Simulation summary

Crystal & Symmetry & Method & Remark & Result \\
\hline
ScY2O4Cl & P4/mmm & GGA-PBE & - & unit cell volume 129.3 Å³; number of atoms in the cell 8; volume per atom 16.16 Å³ \\
Pt8Ni2ZnHg & I4/mmm & HSE & - & cell volume (24 atoms) 356.4 Å³ \\
GeSc$_{2}$Se$_{2}$Te$_{2}$ & #119 & PET-OMAD-S (machine-learned potential) & - & cell volume 357.7 Å³; number of atoms in the cell 14; volume per atom 25.55 Å³ \\
Al$_{3}$PAs$_{2}$ & #119 & GGA-PBEsol & - & unit cell volume (Z = 2) 264.8 Å³; volume per atom 22.07 Å³ \\
CuAu-ordered Ga2AsSb & P-4m2 & DFT-LDA & - & unit cell volume 99.84 Å³; number of formula units Z 1 \\
PdRu$_{3}$SiGe$_{3}$ & #6 & SevenNet-0 (machine-learned potential) & - & unit cell volume (Z = 1) 121.7 Å³ \\
CrNi$_{2}$ & #63 & r²SCAN & - & cell volume 133.1 Å³; number of atoms in the cell 12 \\
Zn2STe & P-4m2 & Stillinger-Weber (force field) & - & conventional cell volume 96.92 Å³; number of formula units Z 1 \\
CaAl$_{4}$As$_{4}$Se & #160 & r²SCAN & - & unit-cell volume (hexagonal axes, Z = 3) 743.2 Å³; volume per atom 24.77 Å³ \\
V2MoWO10 & P-4 & r²SCAN+D3(BJ)-ATM & not the ground state & volume of the unit cell (14 atoms) 183.1 Å³ \\
Sc$_{2}$GaAlO$_{6}$ & #8 & vdW-DF-cx & - & volume of the unit cell 221.5 Å³; number of atoms in the cell 20 \\
neodymium orthoferrite (NdFeO$_{3}$) & - & r²SCAN+U & - & unit cell volume 238.8 Å³; number of atoms in the cell 20 \\
Y$_{2}$Ta$_{2}$WGe$_{4}$ & #14 & r²SCAN & - & unit cell volume 328.0 Å³; number of atoms in the cell 18; volume per atom 18.22 Å³ \\
Mg$_{2}$CdZnO$_{4}$ & #6 & SevenNet-l3i5 (machine-learned potential) & - & unit-cell volume 107.3 Å³; number of formula units Z 1; volume per atom 13.41 Å³ \\
ScCr$_{2}$Si$_{3}$ & #139 & GGA-PBE & - & unit cell volume (24 atoms) 362.4 Å³ \\
Ta2MoBC2 & Cmcm & GGA-PBEsol & - & cell volume V (24 atoms) 257.3 Å³ \\
delafossite PdCoO$_{2}$ & - & PET-OMat-S (machine-learned potential) & - & unit cell volume (hexagonal axes) 126.2 Å³; number of atoms in the cell 12 \\
HfTa2Zr3GaBi2 & Amm2 & GGA-PBEsol & - & volume of the conventional unit cell (Z = 2) 376.5 Å³; volume per atom 20.92 Å³ \\
PbSiO$_{4}$ & #82 & MACE-MPA-0 (machine-learned potential) & - & cell volume (12 atoms) 230.6 Å³ \\
simple cubic elemental antimony & - & PET-OMAD-S (machine-learned potential) & - & unit cell volume 28.68 Å³; number of atoms in the cell 1; volume per atom 28.68 Å³ \\
B3AsO6 & P212121 & GGA-PBEsol & - & volume of the unit cell (40 atoms) 599.6 Å³ \\
TiGe & #216 & RPBE & - & volume of the conventional unit cell (8 atoms) 206.9 Å³; volume per atom 25.86 Å³ \\
In$_{5}$SnSb$_{3}$Te & #1 & HSE06+D3 & - & volume of the conventional unit cell 339.0 Å³; number of atoms in the cell 10 \\
Rh2CuGe & Fm-3m & r²SCAN+rVV10 & - & unit cell volume (Z = 4) 206.7 Å³ \\